Computed values

compound, space group, case, experimental value, functional, remark, result
B5 Na1 O9 Pb1, "P2_1/c, monoclinic", "lead-site bismuth, under the most favorable growth conditions for the defect", -, r2SCAN with HSE06 band edges, further charges may be stable, ΔH_f (E_F = E_VBM + E_g/2) 0.52 eV
InGa2AlN2As2, Cm, -, -, LDA, -, "near-Fermi-level density of states (DOS, window half-width ≈ 0.2 eV) 0.097 states/eV per atom"
glassy Si15Te50S35 (at.%), -, -, -, r2SCAN+rVV10, a learned potential made the glass; the alloy has partly unmixed, ρ 4.11 g/cm^3
lanthanum monosilicate, "C2/c, monoclinic", -, -, r2SCAN, -, formation energy -3.5 eV per atom
S8 Sc3 Y4, "C2/m, monoclinic", -, -, r2SCAN, -, compression modulus 88 GPa
Au5 Cu1, "Cmmm, orthorhombic", -, -, r2SCAN, -, Im ε_inter at ħω = 3 eV 7.4; Im ε_inter at ħω = 5 eV 4.6
AuBa on amorphous Al2O3, -, -, -, r2SCAN with HSE06 band edges, a learned potential made the glass; doubtful, p-type Schottky barrier 5.11 eV
Au1 P1 Rb1, "Cmce, orthorhombic", -, -, r2SCAN with spin–orbit coupling, -, valence-band spin-splitting energy 0.00 meV; coefficient α of the SOC-induced valence-band spin splitting 0.00 eV Å; conduction band spin-splitting energy 0.00 meV; k-linear conduction-band spin-splitting coefficient 0.00 eV Å
Bi1 Br1 Cl2 S2 Se2 W2, "P1, triclinic", (001)-oriented surface, -, r2SCAN, -, surface energy per unit area 0.0 J/m2
Ti3NiPd2Ge3, Amm2, +3% uniaxial strain along [100], -, r2SCAN+SOC, -, V/N 15 Å^3/atom
ZnSn2Br6, C2/c, 119Sn Mössbauer spectrum, -, r2SCAN+rVV10, -, Sn isomer shift δ (vs. CaSnO3 or SnO2) 3.82 mm/s; nuclear quadrupole splitting of Sn 0.73 mm/s; electric field gradient V_zz at Sn -8.80 ×10²¹ V/m²; Sn-site field-gradient asymmetry parameter 0.15
Au1 Si1, "Cmcm, orthorhombic", -, -, r2SCAN, -, magnetic moment per atom 0.0 μ_B/atom
Mg6RhPd5, Cmmm, -, -, r2SCAN, -, free-carrier plasma frequency 5.33 eV; root-mean-square Fermi velocity 7.29 ×10⁵ m/s; electrical resistivity times electron MFP 14.9 ×10⁻¹⁶ Ω m²; minimum plasma energy ħω_p 4.80 eV; largest intraband plasma frequency 5.62 eV; resistivity × MFP along the best axis 13.8 ×10⁻¹⁶ Ω m²
La2GeI2(0001) [R-3m]/Sr2ZnN2(001) [I4/mmm] heterojunction, -, -, -, r2SCAN+rVV10 with HSE06 band edges, -, barrier height for holes going from the film to the substrate -0.16 eV; barrier height for electrons going from the substrate to the film -1.15 eV
Hg1 Mg2 S3, "Fdd2, orthorhombic", "neutral sulfur vacancy, 16b position, fractional coordinates (0.01, 0.08, 0.88), sulfur-rich conditions", -, r2SCAN, -, energy of formation 2.3 eV
Hf6MoWCo4, I4/mmm, on the lattice of Al6MoWCo4, -, PET-OMat-S (machine-learned potential), without LO-TO splitting, highest optical phonon frequency at Γ 288 cm⁻¹
indium(II) sulfide, "R-3m, rhombohedral", +3% shear deformation between [11-20] and [0001], -, HSE06+D3, -, lowest zone-centre optic mode frequency (negative when imaginary) 46.62 cm⁻¹
As1 Co2 N1 Sr1, "Cmcm, orthorhombic", -, -, r2SCAN with spin–orbit coupling, -, orbital magnetic moment of cobalt with spins along the a axis 0.081 Bohr magnetons; m_L(Co) with spins along the c direction 0.077 Bohr magnetons
O1 S5 Ti4, "C2, monoclinic", -, -, AM05+U, "doubtful: the cells may be in different spin or electronic states, so their differences needn't come from the stated change", "near-Fermi-level density of states (DOS, window half-width ≈ 0.4 eV) 0.498 states/eV per atom"
Al3 As2 Cu1 Se2, "P-4m2, tetragonal", arsenic-site oxygen, -, r2SCAN with HSE06 band edges, -, (+/0) charge transition level above the VBM 1.02 eV; (+/0) charge transition level below the CBM 1.01 eV; (0/-) charge transition level above the VBM 1.05 eV; (0/-) charge transition level below the CBM 0.98 eV
Ca3SiO5, Cm, -, "Ca3SiO5 (rhombohedral, R3m): density 3.22 g/cm³", r2SCAN, -, mass density 3.19 g/cm^3
Ca2 Se3 Sr1, "Immm, orthorhombic", -, -, r2SCAN+rVV10 and r2SCAN, -, Fröhlich electron-phonon coupling parameter for holes 1.85; hole polaron stabilization energy 57 meV; polaron mass for holes 0.98 m_e; average LO phonon energy 30 meV
Ti6Ru6OsAl, C2/m, -, -, r2SCAN, -, average vacancy-set energy 3.31 eV
zirconium(IV) molybdate, "C2/m, monoclinic", "oxygen-site chlorine, Wyckoff 4i, at 0.39 0 0.63 in direct coordinates", -, r2SCAN+rVV10 with HSE06 band edges, -, number of unpaired electrons per defect of charge +1 0.00; number of unpaired electrons per defect of charge 0 1